Computed values

compound	symmetry	method	remark	result
tetragonal Ca₃STe₂	#139	DFT (LDA)	-	conventional cell volume (Z = 2) 329.4 Å³
orthorhombic Ag₃Zn₃Ge₂	#25	DFT (r2SCAN)	-	unit cell volume (Z = 1) 132.3 Å³
orthorhombic Rb₂Na₄MgSc₄HfO₁₂	#51	hybrid DFT (HSE06)	-	unit cell volume 604.3 Å³; number of atoms in the cell 48
trigonal HfWNbC₃	#156	DFT (r2SCAN)	-	cell volume V 67.65 Å³; number of atoms in the cell 6; volume per atom 11.27 Å³
cubic Cs₂TlFeF₆	#225	PET-OMat-S (machine-learned potential)	-	volume of the conventional unit cell 824.0 Å³; number of atoms in the cell 40
orthorhombic Ba₂SrZr₃O₉	#25	rigid-ion Morse (force field)	doubtful	unit cell volume 219.7 Å³; number of atoms in the cell 15; volume per atom 14.65 Å³
cubic TaRhCoZn	#216	PET-OMat-S (machine-learned potential)	-	unit-cell volume 225.3 Å³; number of formula units Z 4
rhombohedral Cd₂HgO₃	#166	hybrid DFT (HSE06)	-	unit cell volume (hexagonal axes) 273.4 Å³; number of atoms in the cell 18